r²SCAN+rVV10 with HSE06 band edges gives interstitial Te in wurtzite CdTe (P63mc) (in the growth that favours it most) a defect formation energy of the +2 charge state for E_F at the valence band edge of 1.30 eV, a defect formation energy of the +1 charge state for E_F at the valence band edge of 1.27 eV, a defect formation energy of the 0 charge state for E_F at the valence band edge of 1.63 eV, a defect formation energy of the -1 charge state for E_F at the valence band edge of 3.98 eV and a defect formation energy of the -2 charge state for E_F at the valence band edge of 5.28 eV.
r²SCAN with HSE06 band edges gives P_Ge in chalcopyrite cadmium germanium phosphide (I-42d) (Δμ at the growth limit of lowest defect ΔH_f) a defect formation energy of the +1 charge state for E_F at the valence band edge of 0.00 eV, a defect formation energy of the 0 charge state for E_F at the valence band edge of 1.46 eV and a defect formation energy of the -1 charge state for E_F at the valence band edge of 2.95 eV.
r²SCAN+rVV10 with HSE06 band edges gives N_P in In4AsP3 (P-43m) (Δμ at the growth limit of lowest defect ΔH_f) a defect formation energy of the 0 charge state for E_F at the valence band edge of 1.53 eV and a defect formation energy of the -1 charge state for E_F at the valence band edge of 3.48 eV.
r²SCAN with HSE06 band edges predicts that V_F in cesium tetrafluoroantimonate(III) (CsSbF4) (Pbam) (Wyckoff site 4g, x = 0.11, y = 0.72, z = 0, growth conditions minimizing the defect's E_form) has a defect formation energy of the +1 charge state for E_F at the valence band edge of -2.28 eV, a defect formation energy of the 0 charge state for E_F at the valence band edge of 1.53 eV and a defect formation energy of the -1 charge state for E_F at the valence band edge of 5.57 eV.
r²SCAN with HSE06 band edges gives Mg_In in In3GaO6 (R-3) (Δμ at the growth limit of lowest defect ΔH_f) (remark: further charges may be stable) a defect formation energy of the +2 charge state for E_F at the valence band edge of 0.84 eV, a defect formation energy of the +1 charge state for E_F at the valence band edge of 1.53 eV, a defect formation energy of the 0 charge state for E_F at the valence band edge of 2.09 eV and a defect formation energy of the -1 charge state for E_F at the valence band edge of 3.14 eV.
r²SCAN with HSE06 band edges predicts that C_N in baddeleyite-type niobium oxynitride (atomic chemical potentials pinned by the products of host decomposition) (remark: further charges may be stable) has a defect formation energy of the +1 charge state for E_F at the valence band edge of 2.47 eV, a defect formation energy of the 0 charge state for E_F at the valence band edge of 3.23 eV and a defect formation energy of the -1 charge state for E_F at the valence band edge of 4.33 eV.
r²SCAN+rVV10 with HSE06 band edges predicts that Cu on Zn's site in ZnTe (F-43m) (in the growth that favours it most) has a defect formation energy of the 0 charge state for E_F at the valence band edge of 0.60 eV and a defect formation energy of the -1 charge state for E_F at the valence band edge of 0.91 eV.
r²SCAN with HSE06 band edges gives V on Sc's site in scheelite-type ScVO4 (I41/a) (in the growth that favours it most) a defect formation energy of the +2 charge state for E_F at the valence band edge of -2.61 eV, a defect formation energy of the +1 charge state for E_F at the valence band edge of -1.09 eV, a defect formation energy of the 0 charge state for E_F at the valence band edge of 1.06 eV and a defect formation energy of the -1 charge state for E_F at the valence band edge of 4.38 eV.
r²SCAN+rVV10 with HSE06 band edges gives Nd_Th in thorium nitride iodide (ThNI) (P4/nmm) (Δμ at the growth limit of lowest defect ΔH_f) a defect formation energy of the +3 charge state for E_F at the valence band edge of -1.05 eV, a defect formation energy of the +2 charge state for E_F at the valence band edge of -0.18 eV, a defect formation energy of the +1 charge state for E_F at the valence band edge of 1.34 eV and a defect formation energy of the -1 charge state for E_F at the valence band edge of 1.80 eV.
r²SCAN+rVV10 with HSE06 band edges predicts that Cd on In's site in CdIn4As4Se (R3m) (site 3a at 0 0 0.6, in the growth that favours it most) has a defect formation energy of the 0 charge state for E_F at the valence band edge of 0.43 eV and a defect formation energy of the -1 charge state for E_F at the valence band edge of 0.47 eV.
r²SCAN+rVV10 with HSE06 band edges predicts that Al_Zr in Cu2ZrTe3 (C2/m) (Δμ at the growth limit of lowest defect ΔH_f) has a defect formation energy of the 0 charge state for E_F at the valence band edge of 0.61 eV and a defect formation energy of the -1 charge state for E_F at the valence band edge of 0.63 eV.
r²SCAN with HSE06 band edges predicts that Cd on Zn's site in CdZn4Se4S (Imm2) (site 4d at 0 0.2 0.02, in the growth that favours it most) has a defect formation energy of the 0 charge state for E_F at the valence band edge of 0.11 eV.
r²SCAN+rVV10 with HSE06 band edges gives N_Te in Mg3CdTe4 (P-43m) (Δμ at the growth limit of lowest defect ΔH_f) (remark: further charges may be stable) a defect formation energy of the +1 charge state for E_F at the valence band edge of 2.86 eV, a defect formation energy of the 0 charge state for E_F at the valence band edge of 2.79 eV and a defect formation energy of the -1 charge state for E_F at the valence band edge of 3.17 eV.
r²SCAN with HSE06 band edges predicts that V_O in barium aluminum niobate (Ba2AlNbO6) (Fm-3m) (Δμ at the growth limit of lowest defect ΔH_f) has a defect formation energy of the +2 charge state for E_F at the valence band edge of -4.82 eV, a defect formation energy of the +1 charge state for E_F at the valence band edge of -1.60 eV, a defect formation energy of the 0 charge state for E_F at the valence band edge of 2.29 eV and a defect formation energy of the -1 charge state for E_F at the valence band edge of 6.53 eV.
r²SCAN with HSE06 band edges gives V_S in Cd4OS3 (Pmn2_1) (Wyckoff 2a (0, 0.15, 0.61), at the chemical potential limit that most favors the defect) (remark: further charges may be stable) a defect formation energy of the +2 charge state for E_F at the valence band edge of -1.77 eV and a defect formation energy of the 0 charge state for E_F at the valence band edge of 1.13 eV.
r²SCAN with HSE06 band edges gives F vacancy in ThNF (R-3m) (in the growth that favours it most) a defect formation energy of the +1 charge state for E_F at the valence band edge of -1.64 eV and a defect formation energy of the -1 charge state for E_F at the valence band edge of 3.26 eV.